Calculated properties

Pd₃NiZrHf₂As₄ (Pm, No. 6) by HSE06+SOC -> undoped electrical conductivity over relaxation time at room temperature 20 ×10¹⁸ per Ω m s, undoped electrical conductivity over relaxation time at 600 K 22 ×10¹⁸ per Ω m s, undoped electrical conductivity over relaxation time at 900 K 25 ×10¹⁸ per Ω m s
Ga₃Nb (I4/mmm, No. 139) by HSE06+SOC -> σ_aa/τ at zero doping and T = 300 K 90 ×10¹⁸ per Ω m s, σ_aa/τ at zero doping and T = 600 K 90 ×10¹⁸ per Ω m s, σ_aa/τ at zero doping and T = 900 K 90 ×10¹⁸ per Ω m s, relaxation-time-normalized electrical conductivity of the undoped crystal parallel to the c axis at room temperature 70 ×10¹⁸ per Ω m s, relaxation-time-normalized electrical conductivity of the undoped crystal parallel to the c axis at 600 K 78 ×10¹⁸ per Ω m s, relaxation-time-normalized electrical conductivity of the undoped crystal parallel to the c axis at 900 K 88 ×10¹⁸ per Ω m s